Simulation summary

TiTaCoAl3 [Amm2] by MACE-MPA-0 (machine-learned potential) => conventional cell volume (12 atoms) 179.1 Å³, volume per atom 14.92 Å³
Sc4CoNi3 [Pmm2] by MACE-MPA-0 (machine-learned potential) => conventional cell volume (8 atoms) 132.6 Å³
Hg3Se2Te [Imm2] by PET-MAD-S 1.6 (machine-learned potential) => conventional cell volume 379.6 Å³, number of atoms in the cell 12
TiW [Cmmm] by DFT (PBEsol) => conventional cell volume (Z = 2) 62.58 Å³
L12 Pd3Au by PET-OMAD-S (machine-learned potential) => conventional cell volume (4 atoms) 60.49 Å³
MgFe2O(AsO4)2 [Pnma] by r²SCAN+U => conventional cell volume (56 atoms) 692.2 Å³
corundum-type gallium oxide by r²SCAN+SOC => conventional cell volume (hexagonal axes, Z = 6) 289.2 Å³
PN [Pnma] by HSE06 hybrid DFT => conventional cell volume 123.7 Å³, number of atoms in the cell 8
chalcopyrite cadmium tin phosphide [I-42d] by DFT (PBE) => conventional cell volume 419.0 Å³, number of atoms in the cell 16
PbHgSe2 [P-6m2] by r²SCAN+rVV10 => conventional cell volume (8 atoms) 283.3 Å³
TaZnNi [P63/mmc] by DFT (PBEsol) => conventional cell volume 82.25 Å³, number of formula units Z 2, volume per atom 13.71 Å³
Pd3H2 [R-3c] by r2SCAN meta-GGA => conventional cell volume (hexagonal axes) 302.7 Å³, number of formula units Z 6, volume per atom 10.09 Å³
Pd9Te8 [Fm-3m] by r2SCAN meta-GGA => conventional cell volume 1658 Å³, number of formula units Z 4, volume per atom 24.38 Å³
Mn2HfCrO6 [Pmm2] by PBE+U => conventional cell volume (Z = 1) 130.5 Å³
sodium nitrate (NaNO3) [Cc] by r2SCAN meta-GGA => conventional cell volume 242.4 Å³, number of formula units Z 4, volume per atom 12.12 Å³
Ta3Hf4ZrSi8 [Pmm2] by r²SCAN+D3(BJ) => conventional cell volume (Z = 1) 268.1 Å³